Calculated properties

cubic ZrOS by MACE-MPA-0 (machine-learned potential) => unit cell volume 187.8 Å³, number of atoms in the cell 12
Ge13Si3 (P3m1) by DFT-PBEsol => unit cell volume 354.8 Å³, number of formula units Z 1, volume per atom 22.18 Å³
hexagonal MoSeTe (P6_3mc) by r2SCAN+rVV10 => unit cell volume 138.3 Å³, number of atoms in the cell 6, volume per atom 23.05 Å³
CoPd7 (Fm-3m) by TM => unit cell volume 458.6 Å³, number of atoms in the cell 32
hexagonal RbBaSb (P6_3/mmc) by GAM => unit cell volume (6 atoms) 263.4 Å³
natroxalate (Na2C2O4) by r2SCAN+rVV10 => unit cell volume (16 atoms) 181.9 Å³
monoclinic RhSn10Ge4SbO32 (Cm) by DFT-HSE06 => unit cell volume 1077 Å³, number of atoms in the cell 96
trigonal HfSi2C3 (P3m1) by WC => unit cell volume 72.75 Å³, number of atoms in the cell 6
orthorhombic AuCd7Sb16 (I222) by r2SCAN+rVV10 => unit cell volume 1486 Å³, number of formula units Z 2, volume per atom 30.95 Å³
Pd4BiSb12 (P21) by DFT-r2SCAN => unit cell volume 889.8 Å³, number of atoms in the cell 34, volume per atom 26.17 Å³
tetragonal Y2MgAl (P4/mmm) by HSE12s => unit cell volume (Z = 1) 101.7 Å³, volume per atom 25.42 Å³
AgHg2InTe4 (I-42m) by r2SCAN+rVV10 => unit cell volume 545.3 Å³, number of atoms in the cell 16
Sc3PdGa5 (P-62m) by PET-OMat-S (machine-learned potential) => unit cell volume (Z = 1) 160.5 Å³
monoclinic PbGe3S4 (Pm) by r2SCAN+rVV10 => unit cell volume (8 atoms) 176.8 Å³
Be3SbP4 (P21/m) by r2SCAN+rVV10 => unit cell volume (Z = 4) 555.2 Å³
W3Mo3PtAg (Pmmm) by DFT (LDA) => unit cell volume (Z = 1) 120.9 Å³